formula; symmetry; case; method; average outward breathing displacement of the defect's nearest neighbours [Å]; largest host-atom relaxation distance [Å]
Pt₃Sc₂Mg₂; R3̄m, No. 166; neutral scandium-on-platinum antisite defect (ScPt) (14-fold site), 49-atom cell; r²SCAN; 0.023; 0.148
AlCu₂AuS₄; I4̄2m, No. 121; neutral vacancy on the aluminum sublattice (VAl), 32-atom cell; r²SCAN; -0.033; 0.259
Al₉NiMo₂; P1, No. 1; neutral molybdenum-on-aluminum antisite defect (MoAl) (site 5 of 5), 36-atom cell; r²SCAN; -0.005; 0.128
Al₄CuNi₂; R3m, No. 160; neutral vacancy on the aluminum sublattice (VAl) (site 1 of 4), 28-atom cell; r²SCAN; 0.001; 0.042
Pd3Au4Cu; C2/m; neutral Cu vacancy, 32-atom cell; r²SCAN; -0.010; 0.023
PtSn₂TiSe₈; P1, No. 1; neutral vacancy on the selenium sublattice (VSe) (site 3 of 8), 24-atom cell; rVV10; 0.128; 0.475
Hf5NbRu6; Immm; neutral Ru vacancy (next to 6 Hf and 2 Nb), 24-atom cell; r²SCAN; -0.051; 0.076
ordered Hg₀.₅Zn₀.₅S₀.₅Te₀.₅; P3m1, No. 156; neutral vacancy on the zinc sublattice (VZn) (site 1 of 3), 36-atom cell; r²SCAN; 0.180; 0.353
Sr3Ag2In9; C2/m; neutral In-on-Sr antisite (17-fold site), 28-atom cell; r²SCAN; -0.025; 0.132
Sn₃Nb₄; I4/mmm, No. 139; neutral vacancy on the tin sublattice (VSn) (14-fold site), 35-atom cell; r²SCAN; -0.043; 0.134
ScTeI; P3m1, No. 156; neutral tellurium-on-iodine antisite defect (TeI), 27-atom cell; r2SCAN+D3(BJ); -0.093; 0.094
Ti4Ta3NbC8; P-1; neutral Ti-on-Ta antisite (site 1 of 2), 32-atom cell; r²SCAN; -0.012; 0.015
W2TiSi2C5; P3m1; neutral W vacancy (site 1 of 2), 40-atom cell; r²SCAN; 0.127; 0.533
SrTaIr; P4/nmm; neutral Ir vacancy, 24-atom cell; r²SCAN; 0.004; 0.075
Al₃B₂As₅; Cm, No. 8; neutral vacancy on the boron sublattice (VB), 30-atom cell; r²SCAN; 0.026; 0.252
Hf5Ru4Zn; P4/mmm; neutral Zn vacancy, 40-atom cell; r²SCAN; -0.056; 0.057
Ti₄ZrHfN₆; P3m1, No. 156; neutral vacancy on the nitrogen sublattice (VN) (site 2 of 6), 48-atom cell; r²SCAN; 0.042; 0.073
Zn₂AuMn; I4̄m2, No. 119; neutral vacancy on the gold sublattice (VAu), 32-atom cell; GGA-PBEsol; -0.073; 0.124
L10 IrTa; -; neutral vacancy on the tantalum sublattice (VTa), 32-atom cell; r²SCAN; -0.079; 0.282
Ga₆P₂AsSb₃; P1, No. 1; neutral vacancy on the phosphorus sublattice (VP) (site 2 of 2), 24-atom cell; r²SCAN; -0.159; 0.658
Ga₂InAs₃; P4̄m2, No. 115; neutral indium-on-gallium antisite defect (InGa) (site 2 of 3), 24-atom cell; r²SCAN; 0.127; 0.129
Ni₁₂Co₅Fe; Cmmm, No. 65; neutral vacancy on the cobalt sublattice (VCo) (site 2 of 3), 36-atom cell; GGA-PBEsol; -0.022; 0.049
Ba3Sc2BiO9; P-3m1; neutral Ba vacancy (site 2 of 2), 30-atom cell; GGA-PBEsol; 0.055; 0.117
IrRh₃Ge₄; Pm, No. 6; neutral rhodium-on-germanium antisite defect (RhGe) (site 4 of 4), 32-atom cell; r²SCAN; 0.036; 0.130
CuCdAlS3; Cm; neutral Cd vacancy, 36-atom cell; GGA-PBEsol; -0.166; 0.223
nickel metasilicate; C2/c, No. 15; neutral vacancy on the oxygen sublattice (VO) (site 3 of 3), 40-atom cell; HSE; -0.244; 0.364
InAu₂AgSb₂; P4̄m2, No. 115; neutral vacancy on the antimony sublattice (VSb) (site 2 of 2), 24-atom cell; r²SCAN; 0.047; 0.818